{"formula": "Cu₂Se₃Si", "sg": "Cc", "case": "carriers: electrons", "xc": "HSE06 with spin-orbit coupling where it matters, at 300 K", "electron density-of-states effective mass (HSE06) [m0]": 0.17}
{"formula": "ordered Mg₀.₂Cd₀.₈O", "sg": "I4̄", "xc": "HSE06 with spin-orbit coupling where it matters, at 300 K", "electron density-of-states effective mass (HSE06) [m0]": 0.23}